compound, space group, functional, colour CIELAB (L*), colour CIELAB (a*), colour CIELAB (b*), colour CIELAB (C*)
BaSrAuSi3, #69, r2SCAN, 71, -3, 0.00, 3
LiAcPd2Ge2, #164, r2SCAN, 79, -8, 21, 22
antiperovskite Ni3InN, -, r2SCAN, 67, -4, -2, 4
Sc4PdSnO, #63, r2SCAN, 76, 0.00, 7, 7
Li3NdSb2, #164, r2SCAN, 69, 4, -1, 4
Hf, P63/mmc, r2SCAN, 76, 3, 0.00, 3
LiSmGe2, #62, r2SCAN, 73, 1, -1, 1
La6NiGa2, #189, r2SCAN, 84, 2, 2, 3
AgGa5, #123, r2SCAN, 96, 0.00, -1, 1
Pd7As2Se2, #12, r2SCAN, 77, 2, 4, 5
Nb2W2Mo3, #12, r2SCAN, 80, 2, 0.00, 2
PdAg2Zn3, #123, r2SCAN, 92, -2, 33, 33
Mg3Zn2Sn, #123, r2SCAN, 89, 3, -4, 5
Sr2Ni3ZnAs4, P-4m2, r2SCAN, 61, 6, -6, 9
Nb4VRu5, P4/mmm, r2SCAN, 81, 0.00, -2, 2